{"formula": "hexagonal YPt₆Ga₄", "sg": "P6̄m2", "xc": "r2SCAN", "cell volume V [Å³]": 179.9, "number of formula units Z": 1}
{"formula": "monoclinic Lu₂Si₂O₇ (lutetium disilicate)", "sg": "C2/m", "xc": "rev-vdW-DF2", "cell volume V [Å³]": 279.5, "number of formula units Z": 2}
{"formula": "ScInSe2", "sg": "R-3m", "xc": "PBEsol", "cell volume V (hexagonal axes, 12 atoms) [Å³]": 290.7, "volume per atom [Å³]": 24.23}
{"formula": "Cu5Sn3", "sg": "P-6m2", "xc": "PBE", "cell volume V [Å³]": 139.2, "number of formula units Z": 1}
{"formula": "NaLa2Zr2Ta3S10", "sg": "Cm", "xc": "r2SCAN", "cell volume V (36 atoms) [Å³]": 744.5}
{"formula": "rhombohedral Pb₂Hg₂Zn₃Te₇", "sg": "R3m", "xc": "SOGGA", "cell volume V (hexagonal axes, Z = 3) [Å³]": 1423}
{"formula": "tetragonal Ti₂CoAl₈", "sg": "P4/mmm", "xc": "r2SCAN", "cell volume V (11 atoms) [Å³]": 167.5}
{"formula": "trigonal AsS (arsenic(II) sulfide)", "sg": "P3̄m1", "xc": "rVV10", "cell volume V (Z = 6) [Å³]": 260.3}
{"formula": "rhombohedral Bi₂S₃ (bismuth sulphide)", "sg": "R3̄m", "xc": "r2SCAN+rVV10", "cell volume V (hexagonal axes) [Å³]": 392.6, "number of formula units Z": 3, "volume per atom [Å³]": 26.17}
{"formula": "rhombohedral Au₂SnBi", "sg": "R3̄m", "xc": "r2SCAN", "cell volume V (hexagonal axes) [Å³]": 290.5, "number of atoms in the cell": 12}
{"formula": "orthorhombic Mg₂Ag₂BiSb", "sg": "Imma", "xc": "MACE-MPA-0 (machine-learned potential)", "cell volume V [Å³]": 556.6, "number of formula units Z": 4}
{"formula": "monoclinic Mo₃Pt", "sg": "P2/m", "xc": "PBEsol", "cell volume V [Å³]": 60.95, "number of atoms in the cell": 4}
{"formula": "triclinic Ta₂V₂C₃", "sg": "P1̄", "xc": "r2SCAN", "cell volume V [Å³]": 79.24, "number of formula units Z": 1}
{"formula": "vacancy-ordered double perovskite rubidium hexabromotellurate(IV)", "sg": "Fm3̄m", "xc": "optB88-vdW", "cell volume V [Å³]": 1245, "number of formula units Z": 4}
{"formula": "delta′-niobium(III) nitride", "xc": "MACE-MPA-0 (machine-learned potential)", "cell volume V (Z = 2) [Å³]": 43.48}
{"formula": "tetragonal LiMg₁₄FeO₁₆", "sg": "P4/mmm", "xc": "SevenNet-l3i5 (machine-learned potential)", "cell volume V [Å³]": 308.3, "number of atoms in the cell": 32}
{"formula": "trigonal ordered K₀.₅Li₀.₅CdBi", "sg": "P3̄m1", "xc": "r2SCAN", "cell volume V [Å³]": 180.5, "number of atoms in the cell": 6, "volume per atom [Å³]": 30.09}
{"formula": "hexagonal ZnTe (zinc telluride)", "sg": "P6₄22", "xc": "PBEsol", "cell volume V (Z = 3) [Å³]": 150.9, "volume per atom [Å³]": 25.15}
{"formula": "trigonal NaBaAu₂Sb₂", "sg": "P3̄m1", "xc": "r2SCAN+rVV10", "cell volume V (6 atoms) [Å³]": 164.5}
{"formula": "triclinic Ag₂TlGaSSe₃", "sg": "P1", "xc": "PET-OMAD-S (machine-learned potential)", "cell volume V (Z = 1) [Å³]": 203.0}
{"formula": "tetragonal ZnAl₂", "sg": "I4/mcm", "xc": "PET-OMAD-S (machine-learned potential)", "cell volume V [Å³]": 193.3, "number of formula units Z": 4}
{"formula": "FeTi2Ga2", "sg": "P4/mbm", "xc": "PBEsol", "cell volume V [Å³]": 145.7, "number of formula units Z": 2}
{"formula": "CsBrF", "sg": "P4/mmm", "xc": "optB86b-vdW", "cell volume V (3 atoms) [Å³]": 87.75, "volume per atom [Å³]": 29.25}
{"formula": "rhombohedral Co₂Pb₅", "sg": "R3̄m", "xc": "r2SCAN", "cell volume V (hexagonal axes) [Å³]": 501.1, "number of atoms in the cell": 21}
{"formula": "orthorhombic Tl₂Mn₂CrS₄", "sg": "Ibam", "xc": "r2SCAN+rVV10", "cell volume V [Å³]": 811.8, "number of atoms in the cell": 36}
{"formula": "Ti3Ni7Al5", "sg": "R3m", "xc": "PBE", "cell volume V (hexagonal axes) [Å³]": 599.4, "number of formula units Z": 3, "volume per atom [Å³]": 13.32}
{"formula": "monoclinic ordered Cd₂Ge₀.₅Si₀.₅O₄", "sg": "P2/m", "xc": "HSE06", "cell volume V (14 atoms) [Å³]": 156.8, "volume per atom [Å³]": 11.20}
{"formula": "monoclinic AgCuInGaSe₂Te₂", "sg": "C2", "xc": "PET-MAD-S 1.6 (machine-learned potential)", "cell volume V [Å³]": 441.5, "number of atoms in the cell": 16, "volume per atom [Å³]": 27.60}
{"formula": "W9Si", "sg": "P4/mmm", "xc": "r2SCAN", "cell volume V (10 atoms) [Å³]": 155.3, "volume per atom [Å³]": 15.53}
{"formula": "MgNiCuSn", "sg": "F-43m", "xc": "rev-vdW-DF2", "cell volume V [Å³]": 243.1, "number of formula units Z": 4, "volume per atom [Å³]": 15.19}
{"formula": "cubic FePdRhGe", "sg": "F4̄3m", "xc": "HSE06", "cell volume V (16 atoms) [Å³]": 223.1}
{"formula": "GeSe3", "sg": "P21/m", "xc": "r2SCAN+rVV10", "cell volume V (8 atoms) [Å³]": 203.7, "volume per atom [Å³]": 25.46}